Calculated properties

According to r2SCAN+rVV10, Ni2Cr2Se5 in C2/m, no. 12 (remark: the magnetic order is undecided) has a net moment per formula unit of 1.50 μB.
At the HSE06 level, Cu2SiS3 in Cmc21, no. 36 shows a net moment per formula unit of 0.00 μB.
According to HSE06, Mn2Co3PtNi2 in Pmm2 (remark: doubtful: it relaxed to a cell whose proportions differ from the given one's by over 8%; another spin order may be lower) has a net moment per formula unit of 16.60 μB.
At the WC level, CuCdC2O6 in R-3, no. 148 (remark: another spin order may be lower) shows a net moment per formula unit of 1.0 μB.
At the HSEsol level, RaBaTi2Se6 in Pmn21 shows a net moment per formula unit of 0.00 μB.
According to PBE, BaCoSnTe4 in I-4, no. 82 (remark: another spin order may be lower) has a net moment per formula unit of 2.99 μB.
According to r2SCAN+U, MnSc2NpO8 in Cmmm has a net moment per formula unit of 0.00 μB.
At the r²SCAN level, LiCa2P in P63/mmc shows a net moment per formula unit of 0.00 μB.
At the HSE06 level, kesterite Ag2ZnSnTe4 shows a net moment per formula unit of 0.00 μB.
At the HSE06 level, LuCuO3 in Pnma, no. 62 shows a net moment per formula unit of 0.00 μB.
At the r²SCAN level, Na2InIrS4 in P4122, no. 91 shows a net moment per formula unit of 0.00 μB.
At the r²SCAN level, Y3Ni8Sn in R3m shows a net moment per formula unit of 0.35 μB.